Al16Sb19 (R3) | r2SCAN+rVV10 | conventional cell volume (hexagonal axes): 6260 Å³ | number of formula units Z: 6
LaVP2 (Pbcm) | r2SCAN+rVV10 | conventional cell volume: 1676 Å³ | number of formula units Z: 20
AsSbSe2Te (R3m) | PET-OMat-S+D3(BJ) (machine-learned potential) | conventional cell volume (hexagonal axes): 390.0 Å³ | number of atoms in the cell: 15
Ta2PdAu3 (P4mm) | HSE06 | conventional cell volume (6 atoms): 100.8 Å³
Y₂Ga₂Se (C2/m, No. 12) | PET-OMAD-S (machine-learned potential) | conventional cell volume: 214.7 Å³ | number of formula units Z: 2 | volume per atom: 21.47 Å³
Bi2SO6 (Ccce) | MACE-MPA-0 (machine-learned potential) | conventional cell volume (36 atoms): 482.4 Å³
thallium gallium selenide (TlGaSe₂) (I4/mcm, No. 140) | r2SCANh | conventional cell volume: 425.8 Å³ | number of atoms in the cell: 16
RbSc3Hf2N6 (P63/mmc) | r2SCAN | conventional cell volume: 308.9 Å³ | number of atoms in the cell: 24 | volume per atom: 12.87 Å³